First-principles data

With r²SCAN, we obtain for La3PdAg2 (Cmmm) an interband ε2 (3 eV) of 8.2 and an interband ε2 (5 eV) of 6.7.
Calculations on Sr3B2N4 (Immm) with r²SCAN yield a hole mass (along b) of 0.60 m_e, a hole mass (along c) of 1.9 m_e and a hole mass (along a) of 2.2 m_e.
With r2SCAN+U, we obtain for BiCoIrO6 (P42nm) a distance to the next valence band of its spin of 0.00 eV.
With LDA, we obtain for ZrTi2WC4 (C2/m) (remark: doubtful: it includes the strain energy of another functional's geometry) a formation energy of -0.74 eV per atom.